Computed values

Ca2V12As4P3 in P-6 by PBE -> net moment 0.00 μB/formula unit
grattarolaite (Fe3O3(PO4)) in No. 160 by r2SCAN+U -> total magnetic moment per formula unit 0.00 μB
CdI2-type germanium diiodide by r²SCAN -> magnetic moment per formula unit 0.00 μB
Na11La3H8O6 in No. 65 by HSE06 -> magnetic moment per formula unit 0.00 μB
Rb3NaOs2O8 in No. 164 by r²SCAN -> magnetic moment 0.00 μB/formula unit
kagome Fe3Sn2 by HSEsol -> net magnetic moment per formula unit 8.27 μB
Mg14VZn in No. 187 by r²SCAN -> magnetic moment 0.00 μB/formula unit
Co3C (tricobalt carbide) in No. 62 by rSCAN -> net moment 3.86 μB per formula unit
Mg5MnPt6 in No. 71 by HSE12 (remark: not the ground state) -> magnetic moment 4.77 μB per formula unit
Sc4Ta2C5 in No. 1 by r²SCAN (remark: the magnetic order is undecided) -> total magnetic moment 0.53 μB/formula unit
Sb3Te5 in No. 164 by r2SCAN+rVV10 -> total spin moment 0.00 μB/formula unit
Ba3Ta6Si4O26 in No. 189 by r²SCAN -> total spin moment per formula unit 0.00 μB